Calculated properties

PBEsol+DMFT gives Sr2IrCoSi2 [P-4m2] an electronic heat capacity coefficient γ of 7.176 mJ/(mol K²).
PBEsol+DMFT predicts that YTi2 [R-3m] has an electronic heat capacity coefficient γ of 11.526 mJ/(mol K²).